Calculated properties

We ran HSE06 on CdMgTeS in Cm (remark: doubtful: it includes the strain energy of another functional's geometry) and found that its mixing enthalpy with respect to Cm MgCdTe2 and Cm MgCdS2 is 50.80 meV/atom.